Simulation summary

monoclinic Ti2N2O (#9) / MACE-MPA-0 (machine-learned potential) / volume of the unit cell 213.1 Å³ / number of formula units Z 4 / volume per atom 10.66 Å³
triclinic TlPS2Se2 (#1) / B1WC / cell volume (6 atoms) 156.6 Å³ / volume per atom 26.11 Å³
orthorhombic Pb3STeSe (#63) / DFT-r2SCAN / conventional cell volume (Z = 4) 731.3 Å³
rhombohedral Zn7Se2Te5 (#160) / DFT-HSE06 / unit cell volume (hexagonal axes, Z = 3) 1147 Å³
CuY3N2S2 (P-4m2) / MACE-MPA-0 (machine-learned potential) / cell volume V 167.3 Å³ / number of formula units Z 1
PrAgO (P4/nmm) / DFT-PBEsol / unit cell volume (6 atoms) 113.8 Å³
orthorhombic Ba2ZnSe3 (#62) / DFT-r2SCAN / unit cell volume (24 atoms) 722.4 Å³
trigonal TaNbN2 (#156) / DFT-r2SCAN / unit-cell volume 127.8 Å³ / number of formula units Z 3
rhombohedral NbSi6C5Ge2 (#160) / rev-vdW-DF2 / conventional cell volume (hexagonal axes) 567.4 Å³ / number of formula units Z 3
tetragonal YZr2Te3 (#139) / r2SCAN+rVV10 / volume of the unit cell (12 atoms) 333.1 Å³
hexagonal Sc2Fe2I (#194) / DFT-r2SCAN / cell volume (10 atoms) 203.2 Å³
orthorhombic TiIr2 (#62) / DFT-PBE / conventional cell volume (Z = 4) 177.7 Å³
orthorhombic Tl2SeO4 (thallous selenate) (#62) / LAK / volume of the conventional unit cell (28 atoms) 544.0 Å³
orthorhombic Ba2LaGaSe5 (#46) / SCAN / unit-cell volume (Z = 4) 1047 Å³
Cd2AsCl (P3m1) / DFT-PBEsol / unit cell volume 114.7 Å³ / number of atoms in the cell 4
cubic Li2PtGa (#216) / DFT-PBEsol / volume of the unit cell 214.9 Å³ / number of formula units Z 4 / volume per atom 13.43 Å³
rhombohedral Li6Ni2Tl3 (#166) / DFT-PBE / unit cell volume (hexagonal axes, Z = 3) 538.2 Å³
monoclinic ordered In0.2Al0.8As (#4) / DFT-r2SCAN / volume of the conventional unit cell (20 atoms) 476.6 Å³
tetragonal RuRh2 (#139) / PET-MAD-S 1.6 (machine-learned potential) / volume of the conventional unit cell (Z = 2) 81.55 Å³
rhombohedral Ti2W3Al (#166) / DFT-r2SCAN / unit-cell volume (hexagonal axes, Z = 3) 302.0 Å³
cubic NdNiO3 (#221) / DFT-PBE / unit cell volume (5 atoms) 54.36 Å³
cubic MgTiCu4 (#216) / MS0 / unit cell volume 319.2 Å³ / number of atoms in the cell 24 / volume per atom 13.30 Å³
Hf2TiWO8 (Pmmm) / MACE-MPA-0 (machine-learned potential) / unit-cell volume (12 atoms) 147.0 Å³
monoclinic NaCu3F7 (#15) / r2SCAN+U / conventional cell volume (Z = 4) 521.0 Å³
rock-salt LaN (Fm-3m) / DFT-r2SCAN / unit cell volume 149.4 Å³ / number of formula units Z 4
hexagonal NdCuSi (#194) / DFT-HSE06 / unit cell volume 121.4 Å³ / number of formula units Z 2 / volume per atom 20.23 Å³
Ca4CuP3 (P63/mmc) / DFT-r2SCAN / unit-cell volume (Z = 2) 373.8 Å³ / volume per atom 23.36 Å³
rhombohedral ordered Sc0.5In0.5N (#160) / DFT-PBEsol / volume of the unit cell (hexagonal axes, 12 atoms) 177.5 Å³ / volume per atom 14.79 Å³
monoclinic Na2LiBiO4 (#13) / r2SCAN+rVV10 / unit cell volume 190.7 Å³ / number of formula units Z 2 / volume per atom 11.92 Å³
Zr8C4N (R-3m) / DFT-PBEsol / conventional cell volume (hexagonal axes) 600.5 Å³ / number of formula units Z 3
rock-salt sodium hydride / SCAN / conventional cell volume (8 atoms) 109.1 Å³
α-aluminium oxide hydroxide / DFT-r2SCAN / unit cell volume (16 atoms) 117.8 Å³ / volume per atom 7.360 Å³